| compound | space group | theory | HSE06 E<sub>vac</sub> − E<sub>VBM</sub> at the most stable surface [eV] | surface electron affinity χ calculated with HSE06 [eV] |
|---|---|---|---|---|
| KLiO(100) | Cmce, orthorhombic | HSE06, as a correction to r2SCAN | 2.37 | -1.63 |